Sm2MnN2 [I4/mmm], double counting: following, bands: r2scan, kelvin: 600 by r²SCAN+DMFT at 600 K -> relative resistivity variation (assumed scattering rate 1/τ → 0.1/τ) 40 %, DMFT power factor in the paramagnetic state at 600 K 2.1 μW/(cm K²), κe(600 K) from paramagnetic DMFT 9.7 W m-1 K-1